Simulation summary

LDA predicts that AgSn$_2$ [Fm$\bar{3}$m, #225] has a unit-cell volume (Z = 4) of 289.7 Å³. PET-OMAD-S (machine-learned potential) gives Al$_5$P$_4$As [I$\bar{4}$, #82] a unit-cell volume of 418.2 Å³, a number of formula units Z of 2 and a volume per atom of 20.91 Å³. r2SCAN+rVV10 predicts that ScPd$_2$Ga$_4$ [R$\bar{3}$m, #166] has a unit-cell volume (hexagonal axes) of 345.6 Å³ and a number of atoms in the cell of 21. r²SCAN gives Ca2Pt2Al [C2/c] a unit-cell volume (20 atoms) of 426.4 Å³. GGA-PBEsol predicts that Mg$_2$InCuAl$_3$Ge$_2$ [Amm2, #38] has a unit-cell volume (Z = 2) of 321.7 Å³ and a volume per atom of 17.87 Å³. r2SCAN+rVV10 predicts that AlGeSe [R$\bar{3}$m, #166] has a unit-cell volume (hexagonal axes, 18 atoms) of 435.8 Å³ and a volume per atom of 24.21 Å³. PET-OMAD-S (machine-learned potential) gives Ga3PAsSb [P3m1] a unit-cell volume of 141.7 Å³ and a number of atoms in the cell of 6. r2SCAN+rVV10 gives 1T'''-MoS2 [P31m] a unit-cell volume (Z = 3) of 165.4 Å³. Stillinger-Weber (force field) gives Cd5HgS4Te2 [P3m1] a unit-cell volume (12 atoms) of 331.5 Å³. r²SCAN predicts that Re4Fe2PtNi3 [P4mm] has a unit-cell volume (10 atoms) of 128.5 Å³. GGA-PBEsol gives TeS$_2$ [P4$_1$2$_1$2, #92] a unit-cell volume of 301.4 Å³ and a number of formula units Z of 4. GGA-PBEsol predicts that TaPtAl2 [Pmc21] has a unit-cell volume (8 atoms) of 125.2 Å³. GGA-PBEsol predicts that ordered Sr$_{0.8}$Ba$_{0.2}$O [I4/mmm, #139] has a unit-cell volume (20 atoms) of 353.2 Å³ and a volume per atom of 17.66 Å³. r²SCAN gives BiSc4O4Br [Imma] a unit-cell volume (Z = 4) of 651.6 Å³. r2SCAN+rVV10 gives Cd2AsCl [Pmma] a unit-cell volume (16 atoms) of 456.8 Å³. r²SCAN gives moncheite (PtTe$_2$) a unit-cell volume of 78.22 Å³ and a number of formula units Z of 1. rev-vdW-DF2 predicts that Hf$_2$S [P6$_3$/mmc, #194] has a unit-cell volume (6 atoms) of 113.5 Å³. PET-MAD-S 1.6 (machine-learned potential) gives HfWC$_2$ [P4/mmm, #123] a unit-cell volume (Z = 1) of 44.58 Å³. MACE-MPA-0 (machine-learned potential) gives Pb$_2$SeTe [C2/m, #12] a unit-cell volume of 524.6 Å³ and a number of formula units Z of 4. MACE-MPA-0 (machine-learned potential) gives B20 PtAl [P213] a unit-cell volume (Z = 4) of 117.3 Å³. r2SCAN+rVV10 gives C4H7N3O4S [P21/c] a unit-cell volume of 690.8 Å³, a number of formula units Z of 4 and a volume per atom of 9.090 Å³. r²SCAN gives AgPS [Pnma, #62] a unit-cell volume (Z = 4) of 249.6 Å³ and a volume per atom of 20.80 Å³. r²SCAN gives TaNbIrAl$_3$ [P6$_3$mc, #186] a unit-cell volume (Z = 2) of 184.1 Å³. r²SCAN gives Ba$_2$Pt [R$\bar{3}$m, #166] a unit-cell volume (hexagonal axes, Z = 3) of 413.8 Å³. r²SCAN gives Cu$_2$Ti$_3$O$_7$ [P$\bar{1}$, #2] a unit-cell volume of 294.2 Å³ and a number of formula units Z of 2. rev-vdW-DF2 predicts that B2NP [P-6m2] has a unit-cell volume of 48.74 Å³ and a number of formula units Z of 1. MACE-MPA-0 (a learned potential that was trained on PBE), at its own relaxed structure and not DFT's gives NbNi3 [Pmmn] a unit-cell volume of 99.68 Å³ and a number of atoms in the cell of 8. PET-MAD-S 1.6 (machine-learned potential) gives Ca$_2$Cu$_3$ [P$\bar{3}$m1, #164] a unit-cell volume (Z = 1) of 119.6 Å³. r²SCAN predicts that YRhIn$_2$ [Cmcm, #63] has a unit-cell volume of 346.2 Å³ and a number of atoms in the cell of 16. PET-OMat-S (machine-learned potential) gives Au$_7$Ni [I4/mmm, #139] a unit-cell volume of 272.8 Å³ and a number of formula units Z of 2. GGA-PBE predicts that Sr$_2$MnTiO$_6$ [Fm$\bar{3}$m, #225] has a unit-cell volume of 465.2 Å³ and a number of atoms in the cell of 40. PET-OMat-S (machine-learned potential) predicts that CoAl6 [I4/mmm] has a unit-cell volume of 210.8 Å³, a number of atoms in the cell of 14 and a volume per atom of 15.05 Å³.